Simulation summary

r²SCAN predicts that KHg6 [Pnma] has a Hg–Hg nearest-neighbor distance of 2.94 angstrom and a first-neighbor distance r(K–Hg) of 3.56 angstrom.